Task: estimate the PBEsol+DMFT result for rhombohedral Ru3CrTa2 (R-3m, no. 166).
Answer: electronic heat capacity coefficient γ 14.646 mJ/(mol K²)

Q: What does PBEsol+DMFT give for TaFe4Hg (F-43m)?
A: The electronic heat capacity coefficient γ is 87.42 mJ/(mol K²).

Task: estimate the PBEsol+DMFT result for hexagonal Al2FeTa6 (P-62m, no. 189).
Answer: electronic heat capacity coefficient γ 13.968 mJ/(mol K²)

Q: What does PBEsol+DMFT give for trigonal VZr2Hf3N6 (P3m1, no. 156) (under biaxial strain of +2% in the (0001) plane, other dimensions fixed)?
A: The electronic heat capacity coefficient γ is 43.57 mJ/(mol K²).

Task: estimate the PBEsol+DMFT result for Ru6Ge2Si (P-62m).
Answer: electronic heat capacity coefficient γ 32.355 mJ/(mol K²)

Q: What does PBEsol+DMFT give for rhombohedral W2Ti2HfN5 (R3m, no. 160)?
A: The electronic heat capacity coefficient γ is 11.28 mJ/(mol K²).

Q: What does PBEsol+DMFT give for cubic CoFe3N4 (P-43m, no. 215)?
A: The electronic heat capacity coefficient γ is 13.392 mJ/(mol K²).

Q: What does PBEsol+DMFT give for TiAl2 (Pmmn)?
A: The electronic heat capacity coefficient γ is 5.970 mJ/(mol K²).

Task: estimate the PBEsol+DMFT result for TaTi2Nb3Pt2 (C2).
Answer: electronic heat capacity coefficient γ 14.680 mJ/(mol K²)

Q: What does PBEsol+DMFT give for WC-type vanadium mononitride (VN)?
A: The electronic heat capacity coefficient γ is 0.514 mJ/(mol K²).
Experimentally, VN (B1, Fm-3m) has a Sommerfeld coefficient of 8.6 mJ/(mol K²) (low-temperature specific heat).

Q: What does PBEsol+DMFT give for hexagonal PbV4C2As (P-6m2, no. 187)?
A: The electronic heat capacity coefficient γ is 19.216 mJ/(mol K²).

Task: estimate the PBEsol+DMFT result for Ti2Mo2C3N (R-3m).
Answer: electronic heat capacity coefficient γ 6.456 mJ/(mol K²)

Q: What does PBEsol+DMFT give for tetragonal GaRhSr (P4/nmm, no. 129)?
A: The electronic heat capacity coefficient γ is 2.049 mJ/(mol K²).

Q: What does PBEsol+DMFT give for cubic RhZnTe (F-43m, no. 216)?
A: The electronic heat capacity coefficient γ is 3.333 mJ/(mol K²).

Q: What does PBEsol+DMFT give for hexagonal CoIr5(10-10) surface (P-62m, no. 189) (8.1 Å slab) (remark: not the ground state)?
A: The electronic heat capacity coefficient γ is 25.368 mJ/(mol K²).

Task: estimate the PBEsol+DMFT result for Ti3Pt5Ag4 (Cm).
Answer: electronic heat capacity coefficient γ 21.56 mJ/(mol K²)